Formula	Space group	Theory	Result
LaIrAl4	Cmcm	r2SCAN	electrons per atom (filled shells, La 5d) 2.5; band centre from the Fermi level (filled shells, La 5d) -2.33 eV; electrons per atom (filled shells, La 4f) 0.2; band centre from the Fermi level (filled shells, La 4f) -1.61 eV; electrons per atom (filled shells, Ir 5d) 8.2; band centre from the Fermi level (filled shells, Ir 5d) -3.21 eV
LaOs2Al2B	P4/mmm	r2SCAN	electrons per atom (filled shells, Al 3p) 2.1; band centre from the Fermi level (filled shells, Al 3p) -3.23 eV; electrons per atom (filled shells, B 2p) 2.4; band centre from the Fermi level (filled shells, B 2p) -4.26 eV